| Formula | Space group | Method | Result |
|---|---|---|---|
| Ca$_{2}$PN$_{3}$ | Cmce | r²SCAN with spin–orbit coupling | spin-orbit-induced spin splitting in the valence band 0.00 meV; valence-band spin-splitting coefficient α 0.00 eV Å; CB spin splitting 0.00 meV; coefficient α of the linear-in-k spin splitting in the conduction band 0.00 eV Å |
| BiInTe3 | P21/m | r²SCAN with spin–orbit coupling | spin-orbit-induced spin splitting in the valence band 0.00 meV; valence-band spin-splitting coefficient α 0.00 eV Å; CB spin splitting 0.00 meV; coefficient α of the linear-in-k spin splitting in the conduction band 0.00 eV Å |
| NaTlB2Cl8 | R-3 | r²SCAN with spin–orbit coupling | spin-orbit-induced spin splitting in the valence band 0.00 meV; valence-band spin-splitting coefficient α 0.00 eV Å; CB spin splitting 0.00 meV; coefficient α of the linear-in-k spin splitting in the conduction band 0.00 eV Å |
| GaLaSe$_{3}$ | C2/m | r²SCAN with spin–orbit coupling | spin-orbit-induced spin splitting in the valence band 0.00 meV; valence-band spin-splitting coefficient α 0.00 eV Å; CB spin splitting 0.00 meV; coefficient α of the linear-in-k spin splitting in the conduction band 0.00 eV Å |
| RbCuBeSe2 | Cmme | r²SCAN with spin–orbit coupling | spin-orbit-induced spin splitting in the valence band 0.00 meV; valence-band spin-splitting coefficient α 0.00 eV Å; CB spin splitting 0.00 meV; coefficient α of the linear-in-k spin splitting in the conduction band 0.00 eV Å |
| K$_{2}$Fr$_{2}$OI$_{2}$ | I4/mmm | r²SCAN with spin–orbit coupling | spin-orbit-induced spin splitting in the valence band 0.00 meV; valence-band spin-splitting coefficient α 0.00 eV Å; CB spin splitting 0.00 meV; coefficient α of the linear-in-k spin splitting in the conduction band 0.00 eV Å |
| Tl3ZnBr5 | I4/mcm | r²SCAN with spin–orbit coupling | spin-orbit-induced spin splitting in the valence band 0.00 meV; valence-band spin-splitting coefficient α 0.00 eV Å; CB spin splitting 0.00 meV; coefficient α of the linear-in-k spin splitting in the conduction band 0.00 eV Å |
| TlSr2AcS4 | P2/m | r²SCAN with spin–orbit coupling | spin-orbit-induced spin splitting in the valence band 0.00 meV; valence-band spin-splitting coefficient α 0.00 eV Å; CB spin splitting 0.00 meV; coefficient α of the linear-in-k spin splitting in the conduction band 0.00 eV Å |
| Pa$_{3}$LaN$_{6}$ | P2$_{1}$/m | r²SCAN with spin–orbit coupling | spin-orbit-induced spin splitting in the valence band 0.00 meV; valence-band spin-splitting coefficient α 0.00 eV Å; CB spin splitting 0.00 meV; coefficient α of the linear-in-k spin splitting in the conduction band 0.00 eV Å |
| Ra(OH)$_{2}$·H$_{2}$O | Pmc2$_{1}$ | r²SCAN with spin–orbit coupling | spin-orbit-induced spin splitting in the valence band 17 meV; valence-band spin-splitting coefficient α 0.26 eV Å; CB spin splitting 1 meV; coefficient α of the linear-in-k spin splitting in the conduction band 0.11 eV Å |
| YPbIO$_{6}$ | P-31c | r²SCAN with spin–orbit coupling | spin-orbit-induced spin splitting in the valence band 0.00 meV; valence-band spin-splitting coefficient α 0.00 eV Å; CB spin splitting 0.00 meV; coefficient α of the linear-in-k spin splitting in the conduction band 0.00 eV Å |
| CeRa$_{2}$S$_{4}$ | Pbam | r²SCAN with spin–orbit coupling | spin-orbit-induced spin splitting in the valence band 0.00 meV; valence-band spin-splitting coefficient α 0.00 eV Å; CB spin splitting 0.00 meV; coefficient α of the linear-in-k spin splitting in the conduction band 0.00 eV Å |
| C$_{18}$H$_{13}$Br$_{2}$Cl | C2 | r²SCAN with spin–orbit coupling | spin-orbit-induced spin splitting in the valence band 0.00 meV; CB spin splitting 5 meV |
| AuCaSrP | F-43m | r²SCAN with spin–orbit coupling | spin-orbit-induced spin splitting in the valence band 0.00 meV; valence-band spin-splitting coefficient α 0.14 eV Å; CB spin splitting 22 meV; coefficient α of the linear-in-k spin splitting in the conduction band 0.78 eV Å |
| TlK$_{3}$F$_{4}$ | Amm2 | r²SCAN with spin–orbit coupling | spin-orbit-induced spin splitting in the valence band 0.00 meV; valence-band spin-splitting coefficient α 0.13 eV Å; CB spin splitting 54 meV; coefficient α of the linear-in-k spin splitting in the conduction band 0.41 eV Å |
| C$_{4}$H$_{10}$CuIN$_{2}$ | C2/m | r²SCAN with spin–orbit coupling | spin-orbit-induced spin splitting in the valence band 0.00 meV; valence-band spin-splitting coefficient α 0.00 eV Å; CB spin splitting 0.00 meV; coefficient α of the linear-in-k spin splitting in the conduction band 0.00 eV Å |
| AgRbCsAs | P2$_{1}$/m | r²SCAN with spin–orbit coupling | spin-orbit-induced spin splitting in the valence band 0.00 meV; valence-band spin-splitting coefficient α 0.00 eV Å; CB spin splitting 0.00 meV; coefficient α of the linear-in-k spin splitting in the conduction band 0.00 eV Å |
| SrB$_{2}$S$_{4}$ | Cccm | r²SCAN with spin–orbit coupling | spin-orbit-induced spin splitting in the valence band 0.00 meV; valence-band spin-splitting coefficient α 0.00 eV Å; CB spin splitting 0.00 meV; coefficient α of the linear-in-k spin splitting in the conduction band 0.00 eV Å |
| ReCs$_{5}$O$_{6}$ | C2/m | r²SCAN with spin–orbit coupling | spin-orbit-induced spin splitting in the valence band 0.00 meV; valence-band spin-splitting coefficient α 0.00 eV Å; CB spin splitting 0.00 meV; coefficient α of the linear-in-k spin splitting in the conduction band 0.00 eV Å |
| scheelite-type LuVO4 | I41/a | r²SCAN with spin–orbit coupling | spin-orbit-induced spin splitting in the valence band 0.00 meV; valence-band spin-splitting coefficient α 0.00 eV Å; CB spin splitting 0.00 meV; coefficient α of the linear-in-k spin splitting in the conduction band 0.00 eV Å |
| C$_{7}$H$_{6}$BNO$_{2}$ | Fdd2 | r²SCAN with spin–orbit coupling | spin-orbit-induced spin splitting in the valence band 0.00 meV; CB spin splitting 0.00 meV |
| La$_{2}$GeO$_{7}$C | P-1 | r²SCAN with spin–orbit coupling | spin-orbit-induced spin splitting in the valence band 0.00 meV; valence-band spin-splitting coefficient α 0.00 eV Å; CB spin splitting 0.00 meV; coefficient α of the linear-in-k spin splitting in the conduction band 0.00 eV Å |
| PbSbF$_{7}$ | P-1 | r²SCAN with spin–orbit coupling | spin-orbit-induced spin splitting in the valence band 0.00 meV; valence-band spin-splitting coefficient α 0.00 eV Å; CB spin splitting 0.00 meV; coefficient α of the linear-in-k spin splitting in the conduction band 0.00 eV Å |
| C8H8O4Zn | P-1 | r²SCAN with spin–orbit coupling | spin-orbit-induced spin splitting in the valence band 0.00 meV; valence-band spin-splitting coefficient α 0.00 eV Å; CB spin splitting 0.00 meV; coefficient α of the linear-in-k spin splitting in the conduction band 0.00 eV Å |